First-principles data

r²SCAN gives CeCuSi in P6<sub>3</sub>/mmc a unit cell volume (Z = 2) of 122.9 Å³.